DFT results

Within r2SCAN+SOC, AgBiZnO4 (Imma) (remark: The undoped crystal's own electrons and holes change the coefficient by 10 μV/K or more up to 10²¹ per cm³ at 300 K, up to 10²¹ at 600 K and up to 10²¹ at 900 K, and the second set's often at heavier doping and lower temperature too. Those values, of which some even have their sign reversed, hang on the overlap, and on giving electrons and holes the same relaxation time. r2SCAN can close a real gap. HSE06 gives these bands a gap of 0.37 eV; The holes are so heavy that they may hop rather than move in bands, which the calculation assumes) is found to have a thermoelectric power of the undoped crystal at 300 K with density-of-states scattering of -71 μV K⁻¹, a thermoelectric power of the undoped crystal at 600 K with density-of-states scattering of -69 μV K⁻¹ and a thermoelectric power of the undoped crystal at 900 K with density-of-states scattering of -65 μV K⁻¹.
Within r2SCAN+SOC, CsCuO (Cmcm) (remark: The undoped crystal's own electrons and holes change the coefficient by 10 μV/K or more up to 10¹⁸ per cm³ at 900 K, and the second set's often at heavier doping and lower temperature too. Those values hang on the gap, and on giving electrons and holes the same relaxation time. r2SCAN usually makes a gap too narrow. HSE06 gives these bands a gap of 2.20 eV) is found to have a thermoelectric power of the undoped crystal at 600 K with density-of-states scattering of -534 μV K⁻¹ and a thermoelectric power of the undoped crystal at 900 K with density-of-states scattering of -337 μV K⁻¹.
Within r2SCAN+SOC, MgCd2Te3 (Cc) is found to have a thermoelectric power of the undoped crystal at 900 K with density-of-states scattering of -876 μV K⁻¹.
Within HSE06+SOC, Ba3Ta2S8 (P2/m) is found to have a thermoelectric power of the undoped crystal at 900 K with density-of-states scattering of -583 μV K⁻¹.
BiAuSeS (R3m) was studied in HSE06+SOC, where its thermoelectric power of the undoped crystal at 600 K with density-of-states scattering equals -573 μV K⁻¹ and its thermoelectric power of the undoped crystal at 900 K with density-of-states scattering equals -376 μV K⁻¹.
Cu2HgSiSe4 (Pmn21) was studied in HSE06+SOC, where its thermoelectric power of the undoped crystal at 600 K with density-of-states scattering equals -846 μV K⁻¹ and its thermoelectric power of the undoped crystal at 900 K with density-of-states scattering equals -559 μV K⁻¹.
CaAlSiH (P3m1) was studied in r2SCAN+SOC (remark: The undoped crystal's own electrons and holes change the coefficient by 10 μV/K or more up to 10¹⁸ per cm³ at 600 K and up to 10¹⁹ at 900 K, and the second set's often at heavier doping and lower temperature too. Those values, of which some even have their sign reversed, hang on the gap, and on giving electrons and holes the same relaxation time. r2SCAN usually makes a gap too narrow. HSE06 gives these bands a gap of 0.89 eV), where its thermoelectric power of the undoped crystal at 600 K with density-of-states scattering equals 308 μV K⁻¹ and its thermoelectric power of the undoped crystal at 900 K with density-of-states scattering equals 165 μV K⁻¹.
Within r2SCAN+SOC, Mo2TeSe2S (P3m1) (remark: The undoped crystal's own electrons and holes change the coefficient by 10 μV/K or more up to 10²⁰ per cm³ at 300 K, up to 10²⁰ at 600 K and up to 10²¹ at 900 K, and the second set's often at heavier doping and lower temperature too. Those values hang on the overlap, and on giving electrons and holes the same relaxation time. r2SCAN can close a real gap. HSE06 gives these bands no gap) is found to have a thermoelectric power of the undoped crystal at 300 K with density-of-states scattering of -59 μV K⁻¹, a thermoelectric power of the undoped crystal at 600 K with density-of-states scattering of -64 μV K⁻¹ and a thermoelectric power of the undoped crystal at 900 K with density-of-states scattering of -65 μV K⁻¹.